According to HSE, Sn8Ni2Co (P-1, triclinic) has an E_f of 0.02 eV per atom.
According to LDA+SOC, Ag3NaCl2I2 (C2, monoclinic) (remark: doubtful: it includes the strain energy of another functional's geometry) has an E_f of -0.73 eV per atom.
At the GGA-PBEsol level, HgCd3SeTe3 (Pmm2, orthorhombic) shows an E_f of -0.36 eV per atom.
According to r²SCAN, RaB2C2 (I4/mcm, tetragonal) has an E_f of -0.19 eV per atom.
According to rVV10, Al4Se3S (Cm) has an E_f of -0.79 eV per atom.
According to r²SCAN, AlCo5B4 (Pmmm, orthorhombic) has an E_f of -0.17 eV per atom.
According to r2SCAN+rVV10, Tl3InNb4O8F8 (P1) has an E_f of -2.72 eV per atom.
According to r²SCAN, NaPb2ScO6 (R3) has an E_f of -1.81 eV per atom.
At the r2SCAN+rVV10 level, C12H12Cl4Cu2N6 (C2/c, monoclinic) shows an E_f of -0.18 eV per atom.
At the r2SCAN+rVV10 level, SrSbBr (P21/m) shows an E_f of -1.66 eV per atom.
According to DFT-LDA, rubidium tin trichloride (RbSnCl3) (P2_1/m, monoclinic) has an E_f of -1.69 eV per atom.
At the r²SCAN level, RuZr3 (P4/mmm, tetragonal) shows an E_f of -0.32 eV per atom.
At the r²SCAN level, AgPt4Mg (Cmmm, orthorhombic) shows an E_f of -0.33 eV per atom.
According to r²SCAN, Mo2Ir2PtB5 (Amm2) has an E_f of -0.18 eV per atom.
According to HSE, In4BAs5 (Imm2, orthorhombic) has an E_f of -0.16 eV per atom.
According to r²SCAN, Pt8Ca2Si (Amm2, orthorhombic) has an E_f of -0.78 eV per atom.